Computed values

[MACE-MPA-0 (machine-learned potential)] RuZrMo4N6 (P3m1): volume of the conventional unit cell = 123.8 Å³, number of formula units Z = 1
[DFT (LDA)] orthorhombic zinc monoantimonide: volume of the unit cell (16 atoms) = 365.8 Å³, volume per atom = 22.86 Å³
[DFT-r2SCAN] Cu6CmO8Cl (Fm-3m): conventional cell volume = 792.3 Å³, number of atoms in the cell = 64
[PET-OMAD-S (machine-learned potential)] Hf2Pt3 (I4/mmm): unit-cell volume = 172.5 Å³, number of atoms in the cell = 10
[r2SCAN+rVV10] FrRb2At3 (P-3m1): unit cell volume = 333.7 Å³, number of formula units Z = 1
[PET-MAD-S 1.6 (machine-learned potential)] VMo4 (C2/m): cell volume V (Z = 2) = 152.2 Å³
[DFT-PBEsol] NpSbSe (P4/nmm): cell volume (Z = 2) = 142.2 Å³, volume per atom = 23.69 Å³
[DFT-r2SCAN] MgLiCuSnSe4 (I-4): unit cell volume (Z = 2) = 395.1 Å³
[MACE-MPA-0 (machine-learned potential)] Ce2TiAlO6 (P4/mmm): unit cell volume (10 atoms) = 114.8 Å³
[HSE06+D3] ZrS3 (P21/m): unit cell volume = 168.8 Å³, number of atoms in the cell = 8
[LAK] SrCaSi (Pnma): cell volume (12 atoms) = 363.2 Å³
[r2SCAN+U] Co2O(PO4) (P-1): conventional cell volume = 166.7 Å³, number of formula units Z = 2
[DFT-r2SCAN] Rb2KIrF6 (Fm-3m): unit-cell volume = 719.8 Å³, number of atoms in the cell = 40
[vdW-DF2] Heusler YAu2In (Fm-3m): unit-cell volume (Z = 4) = 382.7 Å³
[DFT-r2SCAN] L21 Cu2TiIn: unit-cell volume (16 atoms) = 238.1 Å³, volume per atom = 14.88 Å³
[DFT-r2SCAN] GdHgSb2 (C2221): cell volume = 438.9 Å³, number of atoms in the cell = 16, volume per atom = 27.43 Å³
[HSE06+D3(BJ)] In3GaBi4S4 (P1): unit cell volume = 323.1 Å³, number of formula units Z = 1
[DFT-PBEsol] zirconium germanate (P21/c): unit cell volume = 131.9 Å³, number of atoms in the cell = 12, volume per atom = 10.99 Å³
[PET-MAD-S 1.6 (machine-learned potential)] CsLiSnBr4Cl2 (C2): cell volume (Z = 2) = 640.0 Å³
[DFT-PBEsol] α-cristobalite SiO2 (P41212) (remark: doubtful): unit cell volume = 175.4 Å³, number of atoms in the cell = 12, volume per atom = 14.62 Å³
[r2SCAN+rVV10] AsSe2 (C2): unit cell volume = 635.5 Å³, number of atoms in the cell = 24, volume per atom = 26.48 Å³
[DFT-r2SCAN] KNaGaAlF6 (R3m): cell volume (hexagonal axes) = 403.2 Å³, number of formula units Z = 3
[DFT-r2SCAN] Mg5PdCd4Si10P20 (I-4): conventional cell volume = 1654 Å³, number of formula units Z = 2, volume per atom = 20.68 Å³
[r2SCANh] Cs2K2Mg4SbAs3 (I4mm): volume of the unit cell (24 atoms) = 739.0 Å³
[CHGNet 0.3.0 (machine-learned potential)] ZrWO5 (I4mm): unit-cell volume = 280.7 Å³, number of formula units Z = 2
[r2SCAN+D4] S2Cl3 (P-1): unit cell volume = 282.7 Å³, number of atoms in the cell = 10
[LAK] ytterbium(II) chloride (Pbca): unit-cell volume = 607.2 Å³, number of formula units Z = 8, volume per atom = 25.30 Å³
[DFT-r2SCAN] ScSn2 (Cmmm): cell volume = 285.0 Å³, number of atoms in the cell = 12
[MACE-MPA-0 (machine-learned potential)] Al2OSe2 (Imm2): volume of the conventional unit cell (10 atoms) = 236.8 Å³
[HSE12] BaSrCl4 (R-3m): volume of the unit cell (hexagonal axes) = 552.8 Å³, number of formula units Z = 3
[MACE-MPA-0 (machine-learned potential)] MoFeGa2Ge2 (P-4m2): volume of the unit cell = 93.79 Å³, number of formula units Z = 1
[PET-OMAD-S (machine-learned potential)] hexagonal close-packed iridium: conventional cell volume = 28.08 Å³, number of atoms in the cell = 2